Calculated properties

1. UTlCl₅ (C2/c): r2SCAN+U mean Bader charge (Tl) 0.82 e, mean Bader charge (U) 2.43 e, mean Bader charge (Cl) -0.65 e
2. ZnPdLu (P-62m): DFT (r2SCAN) mean Bader charge (Lu) 1.64 e, mean Bader charge (Pd) -1.46 e, mean Bader charge (Zn) -0.18 e
3. NiNTe (P21/c): r2SCAN+rVV10 mean Bader charge (Ni) 0.05 e, mean Bader charge (N) -0.03 e, mean Bader charge (Te) -0.01 e
4. Ga₅RhSc₃ (P-62m): DFT (r2SCAN) mean Bader charge (Sc) 1.53 e, mean Bader charge (Rh) -1.40 e, mean Bader charge (Ga) -0.64 e
5. AlCuY₄ (C2/c): DFT (r2SCAN) mean Bader charge (Y) 1.13 e, mean Bader charge (Cu) -2.07 e, mean Bader charge (Al) -2.45 e
6. C8H11FN6O7 (Cc): r2SCAN+rVV10 mean Bader charge (C) 1.09 e, mean Bader charge (H) 0.51 e, mean Bader charge (O) -1.03 e, mean Bader charge (N) -1.06 e, mean Bader charge (F) -0.68 e
7. Pd3Cu2Au6 (P-1): DFT (r2SCAN) mean Bader charge (Pd) 0.00 e, mean Bader charge (Cu) 0.38 e, mean Bader charge (Au) -0.13 e
8. NiSrSi₂ (R-3m): DFT (r2SCAN) mean Bader charge (Sr) 1.31 e, mean Bader charge (Ni) -0.73 e, mean Bader charge (Si) -0.29 e
9. NiRhPd4 (C2/m): DFT (r2SCAN) mean Bader charge (Ni) 0.38 e, mean Bader charge (Rh) -0.02 e, mean Bader charge (Pd) -0.09 e
10. VRhO₄ (Cmmm): DFT (r2SCAN) mean Bader charge (Rh) 1.62 e, mean Bader charge (V) 2.29 e, mean Bader charge (O) -0.98 e
11. Pt₂RhGe₄ (C2/m): DFT (r2SCAN) mean Bader charge (Rh) -0.47 e, mean Bader charge (Pt) -0.77 e, mean Bader charge (Ge) 0.50 e
12. Cu₁₁Y₃ (Immm): DFT (r2SCAN) mean Bader charge (Y) 1.71 e, mean Bader charge (Cu) -0.47 e
13. V4Sn2CN (P-3m1): DFT (r2SCAN) mean Bader charge (V) 1.22 e, mean Bader charge (Sn) -0.62 e, mean Bader charge (C) -1.85 e, mean Bader charge (N) -1.78 e
14. AuCu3-type Ga₃Ho: DFT (r2SCAN) mean Bader charge (Ho) 1.36 e, mean Bader charge (Ga) -0.45 e
15. pyrite-type CuTe₂: DFT (r2SCAN) mean Bader charge (Cu) 0.29 e, mean Bader charge (Te) -0.15 e
16. Zn₂Eu (Imma): DFT (r2SCAN) mean Bader charge (Eu) 1.20 e, mean Bader charge (Zn) -0.60 e
17. PdSc₄C₂ (Cmcm): DFT (r2SCAN) mean Bader charge (Sc) 1.59 e, mean Bader charge (Pd) -1.87 e, mean Bader charge (C) -2.24 e
18. Nb8Sn2Ge (C2/m): DFT (r2SCAN) mean Bader charge (Nb) 0.31 e, mean Bader charge (Sn) -0.75 e, mean Bader charge (Ge) -1.01 e
19. GdCeCl₃ (C2/m): r2SCAN+U mean Bader charge (Ce) 0.99 e, mean Bader charge (Gd) 1.33 e, mean Bader charge (Cl) -0.77 e
20. Rh₃Ni₂Ca₂B₄ (Fmmm): DFT (r2SCAN) mean Bader charge (Ca) 1.41 e, mean Bader charge (Ni) -0.03 e, mean Bader charge (Rh) -0.67 e, mean Bader charge (B) -0.19 e
21. Ga₃Ru₂Ba (Cmcm): DFT (r2SCAN) mean Bader charge (Ba) 1.18 e, mean Bader charge (Ru) -0.69 e, mean Bader charge (Ga) 0.06 e
22. Rb2Mg2HF5 (P4/mmm): DFT (r2SCAN) mean Bader charge (Rb) 0.87 e, mean Bader charge (Mg) 1.78 e, mean Bader charge (H) -0.79 e, mean Bader charge (F) -0.90 e
23. Ta₂FeSe₄ (C2/m): DFT (r2SCAN) mean Bader charge (Fe) 0.94 e, mean Bader charge (Ta) 1.41 e, mean Bader charge (Se) -0.94 e
24. Sc2OCl3 (C2/m): r2SCAN+rVV10 mean Bader charge (Sc) 1.85 e, mean Bader charge (O) -1.44 e, mean Bader charge (Cl) -0.74 e